{"formula": "KCuS", "sg": "Cmcm", "case": "light: 450, lifetime: 1, gap: HSE06, bands: semilocal", "xc": "HSE06, without spin-orbit coupling", "calculated band gap Eg in the photovoltaic cell [eV]": 2.61}